| Formula | Method | Result |
|---|---|---|
| cubic TlBr(110)/trigonal La2O3(0001) | r2SCAN+rVV10 with HSE06 band edges | valence-band offset (TlBr minus La2O3) 0.74 eV; conduction-band offset (TlBr minus La2O3) -2.69 eV |
| trigonal HfSe2(0001)/orthorhombic Ag3PS4(010) | r2SCAN+rVV10 with HSE06 band edges | valence-band offset (HfSe2 minus Ag3PS4) 0.02 eV; conduction-band offset (HfSe2 minus Ag3PS4) -1.28 eV |
| cubic CsPbBr3(110)/orthorhombic AlInN2(100) [wurtzite (11-20)] | r2SCAN+rVV10 with HSE06 band edges | valence-band offset (CsPbBr3 minus AlInN2) 1.40 eV |
| rhombohedral AgInO2(01-12)/cubic InSb(100) | r2SCAN+rVV10 with HSE06 band edges | valence-band offset (AgInO2 minus InSb) -1.79 eV; conduction-band offset (AgInO2 minus InSb) -0.26 eV |
| orthorhombic K2Se3(010)/tetragonal Ga2AsP(001) [zincblende (100)] | r2SCAN+rVV10 with HSE06 band edges | valence-band offset (K2Se3 minus Ga2AsP) -0.836 eV; conduction-band offset (K2Se3 minus Ga2AsP) -1.11 eV |
| cubic GaAs(110)/tetragonal K2HgO2(001) | r2SCAN+rVV10 with HSE06 band edges | valence-band offset (GaAs minus K2HgO2) -0.459 eV; conduction-band offset (GaAs minus K2HgO2) -2.44 eV |
| cubic Xe(110)/zircon-type HfSiO4(100) | r2SCAN+rVV10 with HSE06 band edges | valence-band offset (Xe minus HfSiO4) 0.456 eV; conduction-band offset (Xe minus HfSiO4) 0.135 eV |
| tetragonal Sr3SiO5(110)/hexagonal ZnO(10-10) | r2SCAN+rVV10 with HSE06 band edges | valence-band offset (Sr3SiO5 minus ZnO) 0.683 eV; conduction-band offset (Sr3SiO5 minus ZnO) 3.77 eV |
| Fm-3m Rb2SnCl6(100) on Fm-3m RbCl(100) | r2SCAN+rVV10 with HSE06 band edges | valence-band offset (Rb2SnCl6 minus RbCl) -0.02 eV; conduction-band offset (Rb2SnCl6 minus RbCl) -2.54 eV |
| cubic ZnSe(100)/tetragonal Pb2ZrTiO6(110) [perovskite (100)] | r2SCAN+rVV10 with HSE06 band edges | valence-band offset (ZnSe minus Pb2ZrTiO6) 0.68 eV |
| cubic TiCoSb(110)/monoclinic ScTaO4(110), lattice match 2 | r2SCAN+rVV10 with HSE06 band edges | valence-band offset (TiCoSb minus ScTaO4) 3.87 eV; conduction-band offset (TiCoSb minus ScTaO4) -0.527 eV |
| cubic Cu3TaSe4(100)/SiO2(001) [I-42d] | r2SCAN+rVV10 with HSE06 band edges | valence-band offset (Cu3TaSe4 minus SiO2) 3.53 eV; conduction-band offset (Cu3TaSe4 minus SiO2) -1.90 eV |
| I4/mmm K2HgO2(001) on P63/mmc WSe2(0001) | r2SCAN+rVV10 with HSE06 band edges | valence-band offset (K2HgO2 minus WSe2) 0.343 eV; conduction-band offset (K2HgO2 minus WSe2) 2.21 eV |
| trigonal BaSb2O6(10-12)/eulytite-type Bi4Ge3O12(100) | r2SCAN+rVV10 with HSE06 band edges | valence-band offset (BaSb2O6 minus Bi4Ge3O12) -0.44 eV |
| rhombohedral TlBiS2(10-11)/tetragonal SnO2(100) | r2SCAN+rVV10 with HSE06 band edges | valence-band offset (TlBiS2 minus SnO2) 2.96 eV |
| orthorhombic CaH2(011)/tetragonal CuGaS2(101) | r2SCAN+rVV10 with HSE06 band edges | valence-band offset (CaH2 minus CuGaS2) -1.10 eV; conduction-band offset (CaH2 minus CuGaS2) 0.843 eV |